Calculated properties

[r2SCAN+U+rVV10] NaAgCoBr4 (space group I-4): EFG tensor eigenvalue Vzz for Co = 8.00 ×10²¹ V/m², asymmetry parameter of the electric field gradient at Co = 0.00, magnitude of e²qQ/h at the Co site = 81.3 MHz, highest-frequency Co NQR line = 17.4 MHz, EFG tensor eigenvalue Vzz for Br = 13.8 ×10²¹ V/m², asymmetry parameter of the electric field gradient at Br = 0.94
[r²SCAN] CaMn4Al8 (space group I4/mmm): EFG tensor eigenvalue Vzz for Ca = 1.56 ×10²¹ V/m², asymmetry parameter of the electric field gradient at Ca = 0.06, magnitude of e²qQ/h at the Ca site = 1.54 MHz, highest-frequency Ca NQR line = 0.329 MHz, EFG tensor eigenvalue Vzz for Mn = -5.86 ×10²¹ V/m², asymmetry parameter of the electric field gradient at Mn = 0.44
[r2SCAN+U] Sr2FeRuO6 (space group Fm-3m): EFG tensor eigenvalue Vzz for Ru = -0.086 ×10²¹ V/m², asymmetry parameter of the electric field gradient at Ru = 0.00, magnitude of e²qQ/h at the Ru site = 0.955 MHz, highest-frequency Ru NQR line = 0.286 MHz, EFG tensor eigenvalue Vzz for O = 8.24 ×10²¹ V/m², asymmetry parameter of the electric field gradient at O = 0.00
[r²SCAN] AgPtO2 (space group C2/m): EFG tensor eigenvalue Vzz for Ag = 13.1 ×10²¹ V/m², asymmetry parameter of the electric field gradient at Ag = 0.96